BiLiS$_{2}$ in R$\bar{3}$m; r2SCAN+D4; magnetic moment per formula unit 0.00 μB
FeSc$_{3}$Si$_{3}$ in Pnma; PBE; magnetic moment per formula unit 0.00 μB
Rh$_{7}$La$_{4}$P$_{6}$ in Im$\bar{3}$m; r2SCAN; magnetic moment per formula unit 0.41 μB
Cr$_{6}$YGe$_{6}$ in P6/mmm; PBE; magnetic moment per formula unit 0.00 μB
NbTi$_{8}$ in P6/mmm; PBEsol; magnetic moment per formula unit 0.00 μB
InTi in Pm$\bar{3}$m; PBE (remark: doubtful); magnetic moment per formula unit 0.48 μB
Ag$_{2}$GeF$_{8}$ in C2/m; r2SCAN+rVV10; magnetic moment per formula unit 0.00 μB
TaAl$_{31}$O$_{48}$ in R3; r2SCAN (remark: the magnetic order is undecided); magnetic moment per formula unit 2.00 μB
double perovskite PtMgLa$_{2}$O$_{6}$; r2SCAN; magnetic moment per formula unit 0.00 μB
Y$_{2}$CeLi$_{3}$Se$_{6}$ in C2/m; r2SCAN; magnetic moment per formula unit 1.00 μB
GaAlTe3 in Cm; rev-vdW-DF2; magnetic moment per formula unit 0.00 μB
Al$_{2}$BeSe$_{4}$ in Fd$\bar{3}$m; r2SCAN; magnetic moment per formula unit 0.00 μB
AuPdNb$_{6}$ in Pm$\bar{3}$; LDA; magnetic moment per formula unit 0.00 μB
OsK$_{2}$Cs$_{2}$O$_{4}$ in C2/m; AM05 (remark: other calculations of this phase find no net moment); magnetic moment per formula unit 2.00 μB
hexagonal ε-NbN; r2SCAN; magnetic moment per formula unit 0.00 μB
GaCu$_{3}$Na$_{4}$O$_{8}$ in P2/m; r2SCAN+U; magnetic moment per formula unit 0.00 μB
Zn$_{3}$Co in I4/mmm; r2SCAN; magnetic moment per formula unit 1.0 μB
SnSbTe in R$\bar{3}$m; r2SCAN+rVV10; magnetic moment per formula unit 0.00 μB
MgTi2NbN5 in Cm; r2SCAN; magnetic moment per formula unit 0.00 μB
AgNi$_{2}$Mg$_{3}$La$_{3}$ in P$\bar{6}$2m; r2SCAN; magnetic moment per formula unit 0.00 μB
Pt$_{2}$RbSe$_{3}$ in R$\bar{3}$m; r2SCAN+rVV10; magnetic moment per formula unit 0.00 μB
GaFe in Pm$\bar{3}$m; r2SCAN; magnetic moment per formula unit 2.23 μB
TiZnN$_{2}$ in I$\bar{4}$2d; r2SCAN; magnetic moment per formula unit 0.00 μB
ZrO2 in Pbcn; r2SCAN; magnetic moment per formula unit 0.00 μB
BeCuAgSiTe$_{4}$ in I$\bar{4}$; HSE06; magnetic moment per formula unit 0.00 μB
CrSmSe$_{3}$ in Pnma; r2SCAN (remark: 4f moments left out); magnetic moment per formula unit 0.00 μB
SiTe$_{2}$ in P6$_{3}$mc; r2SCAN+D4; magnetic moment per formula unit 0.00 μB
beta-NaFeO2-type CdGeN$_{2}$; r2SCAN; magnetic moment per formula unit 0.00 μB
SO$_{3}$Cl$_{5}$P in Cm; r2SCAN+D4; magnetic moment per formula unit 0.00 μB
RhNiSr$_{2}$ in P2$_{1}$/m; r2SCAN; magnetic moment per formula unit 0.00 μB
CuSrO$_{6}$I in P312; HISS (remark: other calculations of this phase find no net moment); magnetic moment per formula unit 2.00 μB
KLaSiC$_{4}$N$_{8}$ in P2$_{1}$2$_{1}$2; r2SCAN; magnetic moment per formula unit 0.00 μB